Calculated properties

ZnB2Se4 (I-4) | PBEsol | average volume per atom: 18.2 Å^3/atom